Calculated properties

- MgCdZnO3 (Cm): GGA-PBEsol volume of the unit cell (12 atoms) 157.8 Å³
- BaCoSi (P4/nmm): r²SCAN unit cell volume 155.7 Å³, number of formula units Z 2, volume per atom 25.95 Å³
- Cu₂MgGeSe₄ (Pmn2₁): r²SCAN unit cell volume (Z = 2) 362.2 Å³
- CoRh₃O₆ (Pna2₁): r²SCAN+U unit cell volume 430.4 Å³, number of atoms in the cell 40
- HfMnRhFe (P-42m): GGA-PBEsol unit cell volume (Z = 4) 225.4 Å³
- USn₃ (Pm-3m): PBEsol+U (remark: not the ground state) conventional cell volume (4 atoms) 93.69 Å³, volume per atom 23.42 Å³
- NaLaZr₂O₆ (I-42m): BLYP unit cell volume 285.6 Å³, number of formula units Z 2, volume per atom 14.28 Å³
- Ag3Sb (Pm-3m): PW91 unit-cell volume (Z = 1) 79.93 Å³